Computed values

We ran r2SCAN meta-GGA on RbSr₂AtO₆ (R-3) and found that its V/N is 17.7 A^3/atom.
We ran r2SCAN meta-GGA on La2Mg5Zn12 (R-3m) and found that its V/N is 18.1 A^3/atom.
When Sr₅N₂Se₂ (C2/m) (+3% equibiaxial strain in (001), other strain components zero) is calculated with r2SCAN meta-GGA, the me* is 0.26 mₑ.
We ran r2SCAN+rVV10 shifted to the HSE06 gap on Cs₅AcO₄ (C2/m) and found that its RI at 589 nm (almost normal to the bc plane) is 1.98, its refractive index for 589 nm light polarised parallel to the b-axis is 2.11 and its refractive index at 589 nm at 6° to the c axis is 2.12.
We ran r2SCAN meta-GGA on RbHTeOF₄ (C2/c) and found that its elastic stiffness C44 is 8.6 GPa, its elastic stiffness C55 is 4.0 GPa, its elastic stiffness C66 is 8.0 GPa, its elastic stiffness C15 is 1.4 GPa, its elastic stiffness C25 is -0.2 GPa and its elastic stiffness C35 is -0.7 GPa.
When free holes in LiHoO₂ (P2₁/c) is calculated with r2SCAN + SOC, the thermopower S with 1e+18 carriers/cm³ at 600 K is 809 μV K⁻¹, the thermopower S with 1e+19 carriers/cm³ at 600 K is 611 μV K⁻¹, the thermopower S with 1e+20 carriers/cm³ at 600 K is 412 μV K⁻¹ and the thermopower S with 1e+21 carriers/cm³ at 600 K is 213 μV K⁻¹.
When Nb on AlGaSb₂(110) is calculated with r2SCAN meta-GGA, the specific interface energy γi is 0.56 J m⁻².
When NaPuO₂(CO₃) (P6₃/mmc) is calculated with r2SCAN+U, the ΔE_hull is 13 meV atom⁻¹ and the volumetric mass density is 5.84 g/cc.
We ran r2SCAN meta-GGA on Ag2GeO3 (P212121) (at 300 K) and found that its third-order force as a percentage of the second-order force for classical thermal displacements is 19, its four-phonon percentage of the total scattering rate of heat-carrying phonons is 12 and its off-diagonal contribution to lattice thermal conductivity in percent is 28.
We ran HSE06 hybrid DFT on SrPt₂P₂ (I4/mmm) and found that its DOS within ~0.2 eV of EF is 0.304 states/eV per atom.
When Pd₈Al₂Ge (C2/m) is calculated with r2SCAN meta-GGA, the magnitude of CQ(Ge) is 16.5 MHz and the position of the highest-frequency peak in the germanium NQR spectrum is 2.71 MHz.
When VSbF₁₀ (P-1) is calculated with r2SCAN+rVV10, the density-of-states mass of conduction electrons is 22 mₑ, the conduction band effective density of states Nc at 300 K is 2.6e+21 cm⁻³, the splitting between the lowest and second-lowest conduction bands is 0.01 eV, the effective hole mass is 6.7 mₑ, the hole DOS mass mdh is 20 mₑ and the valence-band effective DOS at 300 K is 2.2e+21 cm⁻³.
When Ta₄RhAu₃ (I4/mmm) is calculated with AM05, the calculated bandgap is 0.00 eV.
When Hf on Si(001) is calculated with r2SCAN meta-GGA, the specific interface energy γi is -1.10 J m⁻².
We ran r2SCAN meta-GGA on MgIrAsO₆ (P-31c) and found that its partial DOS of Ir 5d states at EF per eV and Ir atom is 0.51, its partial DOS of As 4s states at EF per eV and As atom is 0.017, its partial DOS of As 4p states at EF per eV and As atom is 0.008 and its partial DOS of O 2p states at EF per eV and O atom is 0.082.
When Pb₃O(BO₃)F (Pbcm) is calculated with r2SCAN+rVV10, the calculated bandgap is 2.57 eV.